Calculated properties

| crystal | space group | theory | result |
|---|---|---|---|
| CaN₂Ti | Pmmn | GGA-PBEsol | volume of the unit cell (8 atoms) 104.9 Å³ |
| C₂GeTa | P6₃mc | GGA-PBEsol | unit cell volume 106.0 Å³; number of formula units Z 2; volume per atom 13.26 Å³ |